DFT results

AlGaAg2Se4 (I-4), point defect Si_Ga, at the defect's most favorable μ limit by r2SCAN+rVV10 with HSE06 band edges => formation energy with Fermi level in mid gap 0.58 eV